Computed values

formula; symmetry; theory; result
LiCaAs; P6_3/mmc; r²SCAN+rVV10; magnetic moment per formula unit 0.00 μB
WMoS4; Pm; HSE06+D3; total spin moment per formula unit 0.00 μB